First-principles data

Calculations on Sc2O2BrCl in Pmm2 with r2SCAN+rVV10 shifted to the HSE06 gap yield a n (E ∥ a, λ = 589 nm) of 2.02, a refractive index at 589 nm for light polarized along b of 1.87 and a refractive index at 589 nm for light polarized along c of 1.94. With PBEsol, we obtain for Be2Si2P3As in C2 a volume of 17 Å3/atom. Calculations on CrTiV2O6 in R3 with r2SCAN+SOC yield a magnetic anisotropy energy density of -0.20 MJ/m³ and a magnetocrystalline energy of -0.042 meV per magnetic atom. With r2SCAN with HSE06 band edges, we obtain for an As vacancy in Na<sub>3</sub>Cd<sub>2</sub>AsO<sub>6</sub> in C2/m a PL FWHM (300 K, electron capture, initial charge 0) of 0.47 eV. Calculations on FeB<sub>2</sub>O<sub>4</sub> in P-1 with r2SCAN+U shifted to the HSE06 gap yield a direct optical absorption onset E<sub>onset</sub> at 1 μm⁻¹ of 4.00 eV, a theoretical absorption onset energy minus bandgap of 0.02 eV, a direct optical absorption onset E<sub>onset</sub> at 10 μm⁻¹ of 6.22 eV, a direct absorption coefficient at 589 nm of 0.00 per μm and a limiting efficiency of a 0.5-micrometre-thick solar cell based on the direct absorption spectrum of 0.0 %. With r2SCAN+rVV10, we obtain for F-43m ZnS(110) on P42/mnm CoF2(100) a separation work of 0.710 J/m2, a minimum interfacial distance of 1.92 Å and an interfacial dipole energy of -0.264 eV. Calculations on La<sub>2</sub>Pd<sub>4</sub>GaAl<sub>3</sub> in P-4m2 with r2SCAN yield a mass per unit volume of 7.20 g/cm^3. With r2SCAN+rVV10, we obtain for PdPS in Pbcn (T = 600 K) a force from third-order IFCs as % of that from second-order IFCs at classical thermal displacements of 20, a four-phonon percentage of the total scattering rate of heat-carrying phonons of 11 and a percentage of κ<sub>lat</sub> carried by phonon coherences of 1.